Compound & Space group & lab value & Functional & Result \\
\hline
Ba$_2$CaNb$_3$O$_9$ & P$\bar{3}$m1 & - & r2SCAN meta-GGA & density 6.07 g/cm³; energy above competing phases 59 meV/atom; cohesive energy 6.46 eV/atom; states at Fermi level 0.24 per eV per atom \\
SrP$_3$ & C2/m & - & r2SCAN+rVV10 & density 3.42 g/cm³; energy above competing phases -40 meV/atom; cohesive energy 3.94 eV/atom; states at Fermi level 0.01 per eV per atom \\
YNbN$_2$I$_2$ & P2/c & - & r2SCAN+D4 & density 5.12 g/cm³ \\
K$_2$PbPdF$_6$ & Fm$\bar{3}$m & - & r2SCAN meta-GGA & density 4.54 g/cm³; energy above competing phases 100 meV/atom; cohesive energy 3.73 eV/atom \\
ZrAsS & P4/nmm & - & r2SCAN+rVV10 & density 6.03 g/cm³; cohesive energy 5.36 eV/atom; states at Fermi level 0.40 per eV per atom \\
CsZrO(BO$_3$) & P$\bar{6}$2m & - & r2SCAN meta-GGA & density 4.72 g/cm³; energy above competing phases 42 meV/atom; cohesive energy 6.37 eV/atom \\
HgPt3S4 & P21/c & - & r2SCAN+rVV10 & density 9.67 g/cm³; cohesive energy 4.36 eV/atom \\
Ta4V2Ni3Si3 & Amm2 & - & r2SCAN meta-GGA & density 11.14 g/cm³; cohesive energy 6.28 eV/atom; states at Fermi level 0.687 per eV per atom \\
TaNiB$_2$ & Pnma & TaNiB2 (phase not stated): density 10.1 g/cm³ & DFT (PBE) & density 11.26 g/cm³; cohesive energy 6.99 eV/atom; states at Fermi level 0.23 per eV per atom \\
Zn2NCl & P-4m2 & - & r2SCAN meta-GGA & density 4.65 g/cm³; energy above competing phases 87 meV/atom; cohesive energy 2.82 eV/atom \\
strontium selenogallate & I422 & - & r2SCAN+rVV10 & density 4.87 g/cm³; energy above competing phases 20 meV/atom; cohesive energy 3.90 eV/atom \\
cadmium cyanamide & R$\bar{3}$m & - & DFT (PBE) & density 4.63 g/cm³; energy above competing phases 113 meV/atom; cohesive energy 4.68 eV/atom \\
YIrSn & P$\bar{6}$2m & - & r2SCAN meta-GGA & density 10.49 g/cm³; cohesive energy 5.74 eV/atom; states at Fermi level 0.79 per eV per atom \\
SrCuSb & P6$_3$/mmc & - & r2SCAN+rVV10 & density 5.88 g/cm³; energy above competing phases -56 meV/atom; cohesive energy 3.79 eV/atom \\
bismuth(III) oxide & Fd$\bar{3}$m & Bi2O3 (P21/c): cohesive energy 3.61 eV per atom (heats of formation); Bi2O3 (monoclinic, P21/c): density 9200 kg/m³, or 9.2 g/cm³ & r2SCAN+rVV10 & density 8.85 g/cm³; energy above competing phases 48 meV/atom; cohesive energy 4.03 eV/atom \\
Si2O3Te & Ima2 & - & r2SCAN meta-GGA & density 3.06 g/cm³; energy above competing phases 102 meV/atom; cohesive energy 5.54 eV/atom \\